1. MgGaAlTeSe3 [P1]: r²SCAN+rVV10 shifted to the HSE06 gap zero-frequency electronic refractive index 2.45, optical dielectric constant 6.02, real refractive index (589 nm) 2.62, birefringence Δn at long wavelengths 0.039, birefringence (λ = 589 nm) 0.063, reciprocal dispersive power 11
2. Ba2PuO5(OH) [P1]: r2SCAN formation enthalpy -2.59 eV per atom